Computed values

Zn₃Cd₃S₅Se (space group No. 8) by LDA → unit cell volume (24 atoms) 526.4 Å³
Ba4Zn3HgAs4 (space group P1) by GGA-PBEsol → unit cell volume (12 atoms) 336.3 Å³
Sc₂SiSe (space group No. 63) by r²SCAN → cell volume 307.9 Å³, number of formula units Z 4, volume per atom 19.25 Å³
Ga₂Mn₄GeC (space group No. 164) by GGA-PBEsol → unit cell volume 96.75 Å³, number of atoms in the cell 8
CdNa₂GeS₄ (space group No. 121) by vdW-DF3-opt2 → conventional cell volume (16 atoms) 399.7 Å³
CdAg₂Li (space group No. 225) by GGA-PBEsol → unit cell volume 270.8 Å³, number of atoms in the cell 16, volume per atom 16.93 Å³
Os₅Ta₂LiB₂ (space group No. 127) by GGA-PBE → volume of the unit cell 257.0 Å³, number of atoms in the cell 20
Zn₅MgS₅Se (space group No. 156) by r²SCAN → cell volume 247.1 Å³, number of atoms in the cell 12
HfPt3 (space group Pmmn) by r²SCAN → volume of the conventional unit cell (Z = 2) 129.6 Å³
CdCN2 (space group I-42d) by r2SCAN+rVV10 → volume of the unit cell (32 atoms) 513.9 Å³, volume per atom 16.06 Å³
ScPo₂ (space group No. 164) by vdW-DF-cx → unit-cell volume 93.27 Å³, number of atoms in the cell 3
Y2GeTe7 (space group Cmmm) by optB86b-vdW → volume of the unit cell (20 atoms) 590.2 Å³